Calculated properties

Calculations on Mg2Zn3S4Te (space group R3m) with SevenNet-0 (machine-learned potential) yield a unit cell volume (hexagonal axes) of 694.3 Å³ and a number of formula units Z of 3.
Calculations on chalcopyrite silver gallium telluride with PBE yield a cell volume V of 507.1 Å³ and a number of atoms in the cell of 16.